DFT results

- Sc₄ZnSe₂S (No. 10): r²SCAN hyperbolic window width 0.00 eV, average interband ε₂ between 800 and 2500 nm 24
- Pt₃MgB (No. 166): r²SCAN hyperbolic window width 0.00 eV, average interband ε₂ between 800 and 2500 nm 29
- SnPtMg₃ (No. 12): r²SCAN hyperbolic window width 0.00 eV, average interband ε₂ between 800 and 2500 nm 33
- Y2Co3Ni (R-3m): r²SCAN hyperbolic window width 0.00 eV, average interband ε₂ between 800 and 2500 nm 47
- Ga₄Au₃RhSr₂ (No. 115): r²SCAN hyperbolic window width 0.00 eV, average interband ε₂ between 800 and 2500 nm 43
- AgMg (No. 62): r²SCAN hyperbolic window width 0.00 eV, average interband ε₂ between 800 and 2500 nm 46
- Pd₄BaSbAs₂ (No. 123): r²SCAN hyperbolic window width 0.00 eV, average interband ε₂ between 800 and 2500 nm 26
- Cu₂SrGe (No. 194): r²SCAN hyperbolic window width 0.00 eV, average interband ε₂ between 800 and 2500 nm 16
- Zn₅Au₄Ti (No. 123): r²SCAN hyperbolic window width 0.00 eV, average interband ε₂ between 800 and 2500 nm 46
- Zn₃Rh₃Mn (No. 166): r²SCAN hyperbolic window width 0.00 eV, average interband ε₂ between 800 and 2500 nm 28
- PtNiZr (No. 63): r²SCAN hyperbolic window width 0.00 eV, average interband ε₂ between 800 and 2500 nm 47
- Ca6AgGa2 (P42/mnm): r²SCAN hyperbolic window width 0.00 eV, average interband ε₂ between 800 and 2500 nm 46
- AgBi2SbTe4 (P2/m): r2SCAN+rVV10 hyperbolic window width 0.00 eV, average interband ε₂ between 800 and 2500 nm 30
- YMg3Rh8 (R3m): r²SCAN hyperbolic window width 0.00 eV, average interband ε₂ between 800 and 2500 nm 57
- SrMgIn (C2/m): r²SCAN hyperbolic window width 0.00 eV, average interband ε₂ between 800 and 2500 nm 30
- SrMg2Ag (Cmcm): r²SCAN hyperbolic window width 0.00 eV, average interband ε₂ between 800 and 2500 nm 33
- Pt₂RhLa (No. 166): r²SCAN hyperbolic window width 0.00 eV, average interband ε₂ between 800 and 2500 nm 48
- Ga₂Ag₄Sr (No. 136): r²SCAN hyperbolic window width 0.00 eV, average interband ε₂ between 800 and 2500 nm 40
- GaRhSr₂ (No. 160): r2SCAN+rVV10 hyperbolic window width 0.00 eV, average interband ε₂ between 800 and 2500 nm 21
- CuPd₄Sc₃ (No. 166): r²SCAN hyperbolic window width 0.00 eV, average interband ε₂ between 800 and 2500 nm 24
- La2Pt3P (Fmmm): r²SCAN hyperbolic window width 0.00 eV, average interband ε₂ between 800 and 2500 nm 38
- Cu8Ge (I4/mmm): r²SCAN hyperbolic window width 0.00 eV, average interband ε₂ between 800 and 2500 nm 41
- Al₂ZnCuPt₄ (No. 166): r²SCAN hyperbolic window width 0.00 eV, average interband ε₂ between 800 and 2500 nm 14
- Ga₂AuRhCa (No. 129): r²SCAN hyperbolic window width 0.00 eV, average interband ε₂ between 800 and 2500 nm 41